rhombohedral TlGdS2 (R-3m) (at 300 K) was studied in r2SCAN+rVV10, where its phonon thermal conductivity along the a axis equals 2.5 W/m·K, its κL along b equals 2.5 W/m·K and its phonon thermal conductivity parallel to c equals 1.5 W/m·K. Within r2SCAN with HSE06 band edges, ZrGa2 on H-terminated diamond(110) (remark: this method failed its lab check) is found to have a Schottky barrier height for electrons of 4.96 eV and a Schottky barrier height for holes of 0.33 eV. monoclinic C4H7N3O2S (P2/c) was studied in r2SCAN with spin–orbit coupling, where its spin splitting of the valence band equals 0.00 meV, its k-linear spin-splitting coefficient of the valence band equals 0.00 eV Å, its SOC-induced conduction-band spin splitting equals 0.00 meV and its coefficient α of the linear-in-k spin splitting in the conduction band equals 0.00 eV Å. monoclinic MgCd2O3 (Cc) was studied in r2SCAN (remark: signs depend on the cell's orientation), where its piezoelectric coefficient e11 equals -0.70 C/m2, its piezoelectric coefficient e12 equals 0.73 C/m2, its piezoelectric coefficient e13 equals -0.01 C/m2, its piezoelectric coefficient e15 equals -0.47 C/m2, its piezoelectric coefficient e24 equals -0.48 C/m2 and its piezoelectric coefficient e26 equals 0.69 C/m2. cubic CaPb2WO6 (Pa-3) was studied in r2SCAN, where its magnetic moment equals 0.00 μB/atom. orthorhombic Rh3Au2In8 (Cmmm) was studied in r2SCAN, where its number of 5p electrons per indium atom in filled states equals 2.0 and its occupied In 5p band center relative to the Fermi level equals -3.62 eV. rhombohedral NaBiIn4S8 (R3m) was studied in r2SCAN+rVV10, where its average QTAIM atomic volume of Na equals 9.3 Å3, its average QTAIM atomic volume of Bi equals 21.5 Å3, its average QTAIM atomic volume of In equals 16.7 Å3 and its average QTAIM atomic volume of S equals 30.2 Å3. Within r2SCAN, the (110) face of tetragonal Ta2B (I4/mcm) (Ta termination above 2 B) is found to have a WF of 3.16 eV. tetragonal B7NAs6 (I-4m2) was studied in r2SCAN, where its average volume per atom equals 12.5 Å^3/atom. Within r2SCAN+U, tetragonal Ca3Mn2Ge3O12 garnet is found to have a number of 2p electrons per oxygen atom in filled states of 5.1 and a VBM-referenced center of mass of the occupied O 2p partial DOS of -3.32 eV. Within HSE06+D3(BJ), Mg2SeBr2 (C2/m) is found to have a calculated E_gap of 3.95 eV. cubic Ba2TiSnO6 (Fm-3m) was studied in PBEsol, where its calculated E_gap equals 2.98 eV. Within r2SCAN, amorphous Si53Sc27Al20 oxide (remark: a learned potential made the glass) is found to have a formation energy per atom (ΔEf) of -3.148 eV/atom. Within r2SCAN, Y6ZnS4 (Cmcm) is found to have a bulk resistivity times mean free path along the axis where the product is largest of 30.2 ×10⁻¹⁶ Ω m². Electrons in Bi2MgHfO6 (R3) was studied in r2SCAN with spin–orbit coupling, where its peak τ-scaled power factor σS²/τ at 300 K equals 9.7 ×10¹⁰ W/(m K² s), its peak τ-scaled power factor σS²/τ at 600 K equals 23 ×10¹⁰ W/(m K² s) and its peak τ-scaled power factor σS²/τ at 900 K equals 32 ×10¹⁰ W/(m K² s). delta-Al3Ni2 was studied in EAM (force field) (remark: without LO-TO splitting), where its highest-frequency Γ mode without LO–TO splitting equals 371 cm-1.